## B2 TiRu (Pm-3m)
revTPSS results
unit cell volume: 28.63 Å³
number of atoms in the cell: 2

## Ta4WSi3 (I4/mcm, #140)
r2SCAN results
unit cell volume (Z = 4): 494.1 Å³
volume per atom: 15.44 Å³

## ZnTiF6 (R-3, #148)
r2SCAN results
unit cell volume (hexagonal axes): 310.1 Å³
number of atoms in the cell: 24

## Mn4Fe2P3 (Amm2, #38)
r2SCAN results
unit cell volume: 220.7 Å³
number of formula units Z: 2

## Pt5GaAs (P4/mmm, #123)
PBEsol results
unit cell volume (7 atoms): 108.7 Å³

## KFe2S2 (I4/mmm, #139)
HSE06 results
unit cell volume (Z = 2): 166.5 Å³

## ordered Cs1.5Li1.5Sb (R-3m, #166)
HSE06 results
unit cell volume (hexagonal axes, 24 atoms): 958.4 Å³

## YScSi (P4/nmm)
PBEsol results
unit cell volume: 132.5 Å³
number of atoms in the cell: 6

## SrAlGe (P6_3/mmc, #194)
r2SCAN results
unit cell volume: 305.3 Å³
number of formula units Z: 4
volume per atom: 25.44 Å³

## TiNb2RuN4 (P-3m1, #164)
r²SCAN-L results
unit cell volume (Z = 1): 83.48 Å³

## KLa2NbO6 (C2/m, #12)
HSE06 results
unit cell volume (Z = 4): 630.0 Å³
volume per atom: 15.75 Å³

## LiGaAl (P6_3/mmc, #194)
PET-OMAD-S (machine-learned potential) results
unit cell volume: 97.70 Å³
number of atoms in the cell: 6

## Mg5Sn3Se8 (R-3m, #166)
PBEsol results
unit cell volume (hexagonal axes): 1098 Å³
number of formula units Z: 3

## Ba2YMnTe5 (Cmc2_1, #36)
r²SCAN+rVV10 results
unit cell volume (Z = 4): 1261 Å³

## Ag3CuNi2Sn2 (Pm, #6)
r2SCAN results
unit cell volume (Z = 1): 126.0 Å³

## Na2WO4 (Fd-3m)
PET-OMat-S (machine-learned potential) results
unit cell volume (Z = 8): 798.2 Å³
volume per atom: 14.25 Å³